Computed values

Rb3PaTe4 [Cmmm] was studied in HSE06 hybrid DFT, where its calculated electronic band gap equals 1.53 eV. cobalt nickel arsenide (Co₃NiAs₄) [Pm] was studied in r2SCAN meta-GGA, where its Ni atomic magnetic moment μ(Ni) equals 0.10 μB. RbMgUCl6 [P-31c] was studied in r2SCAN+U, where its U atomic magnetic moment μ(U) equals 2.72 μB. Y₃RhAu₂Zn₃ intermetallic [P6̄2m] was studied in r2SCAN meta-GGA, where its mean Y Bader volume equals 15.6 Å³, its mean Rh Bader volume equals 23.0 Å³, its mean Au Bader volume equals 29.6 Å³ and its mean Zn Bader volume equals 17.4 Å³.